- CsF$_{6}$K$_{3}$Rb$_{2}$ [C2/m, no. 12]: DFT-r2SCAN energy above hull 15 meV/atom, cohesive energy 3.72 eV/atom, density 3.47 g/cm³